{"compound": "Sc2BiS", "space_group": "R-3m", "method": "r2SCAN", "volume of the conventional unit cell (hexagonal axes, 12 atoms) [Å³]": 263.3}
{"compound": "Sr2NiAgAl4", "space_group": "Pm", "method": "r2SCAN", "unit cell volume (Z = 1) [Å³]": 178.6}